Simulation summary

Q: What does r²SCAN+rVV10 with HSE06 band edges give for F-43m SiGe(110) on F-43m GaSb(110)?
A: The valence-band edge of the film above that of the substrate is 0.204 eV and the conduction-band edge of the film above that of the substrate is 0.598 eV.